Computed values

HSE06 predicts that Li substituting for Mg in MgIn2 [C2/c] (1 in 8) has a density of states within about 0.4 eV of the Fermi level of 0.358 states/eV per atom. r²SCAN+U gives BaCo₂(PO₄)₂ [R3̄] a highest mode slope of 6.4 cm-1/GPa, a highest mode Gruneisen parameter of 0.37, a least Gruneisen parameter of modes from 50 cm-1 of 0.0 and a bulk modulus of 68 GPa. LDA predicts that Al_Zn in MgCd₂ZnTe₄ [Pm] (1 in 4) (remark: doubtful) has a net spin moment of the cell of 0.000 μB and a largest spin moment on one atom of 0.000 μB. r2SCAN gives Zn₄MnOS₄ [Cm] a mean spins with what they induce (Mn) of 5 μB.